Computed values

Mg4SeTe3 (#160) by PBEsol+D3(BJ)+U → conventional cell volume (hexagonal axes) 728.1 Å³, number of formula units Z 3
Na2Li2IrO4 (C2/m) by DFT-PBEsol → cell volume V 201.0 Å³, number of formula units Z 2
Na21CaZr12O35(NO2) (#8) by hybrid DFT (HSE06) → conventional cell volume 1845 Å³, number of atoms in the cell 144
RaRhO3 (#194) by DFT (r2SCAN) → cell volume 150.5 Å³, number of formula units Z 2
In2GaAlSb3As (#1) by hybrid DFT (HSE06) → unit cell volume 241.2 Å³, number of formula units Z 1
Mo3Co (Pm-3n) by hybrid DFT (HSE06) (remark: doubtful) → cell volume 116.4 Å³, number of atoms in the cell 8
Cu2HgGeSe3Te (Cm) by DFT (r2SCAN) → unit cell volume (16 atoms) 392.5 Å³
Pd2AgCu3 (#123) by DFT-PBEsol → unit cell volume 79.84 Å³, number of atoms in the cell 6
Al3BAs4 (#160) by DFT-PBEsol → unit cell volume (hexagonal axes) 493.3 Å³, number of atoms in the cell 24
BaBe(PO4)F (#9) by DFT (r2SCAN) → volume of the conventional unit cell 398.4 Å³, number of atoms in the cell 32
Ba3SrSi8 (#155) by PET-OMat-S (machine-learned potential) → cell volume (hexagonal axes) 912.0 Å³, number of formula units Z 3
BaSr3Zr2S4Te4 (Amm2) by N12 → unit cell volume (28 atoms) 814.0 Å³, volume per atom 29.07 Å³
Hf2Co (#140) by rVV10 → volume of the conventional unit cell (Z = 4) 218.9 Å³
Fe2CoNiPt2 (Amm2) by DFT (r2SCAN) → unit cell volume 154.1 Å³, number of formula units Z 2, volume per atom 12.84 Å³
Cd2HgZnS4 (#8) by DFT-PBEsol → conventional cell volume 375.1 Å³, number of formula units Z 2
MgHgZnS3 (#156) by DFT-PBEsol → unit cell volume (Z = 1) 107.7 Å³
cubic SrTiO3 (Pm-3m) by DFT (LDA) → unit cell volume (5 atoms) 57.40 Å³, volume per atom 11.48 Å³
BaPtH4 (#71) by DFT (LDA) → unit cell volume (12 atoms) 157.4 Å³, volume per atom 13.11 Å³
SrCu16Be7SnSi7Te32 (#111) by HSEsol → cell volume V 1623 Å³, number of atoms in the cell 64, volume per atom 25.36 Å³
CSi5 (#12) by optB88-vdW → unit-cell volume (Z = 4) 401.6 Å³, volume per atom 16.73 Å³
Na2AgCl3 (I4/mmm) by PET-MAD-S 1.6 (machine-learned potential) → unit cell volume (Z = 2) 262.2 Å³
CsCa4As3 (#123) by DFT-PBEsol → conventional cell volume (Z = 1) 279.9 Å³
AlB (#194) by DFT (r2SCAN) → volume of the conventional unit cell (Z = 4) 84.32 Å³
Fe3S4 (#12) by DFT (r2SCAN) → cell volume V 507.6 Å³, number of formula units Z 4
ZrHf2Nb2N5 (Imm2) by DFT-PBE → volume of the conventional unit cell (Z = 2) 228.6 Å³
LaNi4Ga (P-6m2) by DFT (r2SCAN) → volume of the unit cell (Z = 1) 88.32 Å³, volume per atom 14.72 Å³
ScNiO3 (#161) by DFT (r2SCAN) → unit-cell volume (hexagonal axes) 304.4 Å³, number of atoms in the cell 30
LaPdPtSi (#129) by DFT (r2SCAN) → conventional cell volume (8 atoms) 164.1 Å³
SiSe2F5 (#12) by r2SCAN+rVV10 → volume of the unit cell 248.0 Å³, number of formula units Z 2
InSe (#12) by r2SCAN+D3(BJ) (remark: doubtful: it relaxed to a cell whose proportions differ from the given one's by over 8%) → unit cell volume (8 atoms) 214.8 Å³, volume per atom 26.84 Å³
BaSrAg2P2 (#164) by DFT (r2SCAN) → cell volume V (6 atoms) 148.2 Å³, volume per atom 24.70 Å³
L12 Pt3In (Pm-3m) by DFT (LDA) → unit cell volume (Z = 1) 62.72 Å³